Calculated properties

[LDA] SrAgGaN (P4/nmm, #129): mean density of states in a window of roughly ±0.2 eV centred on EF = 0.256 states/eV per atom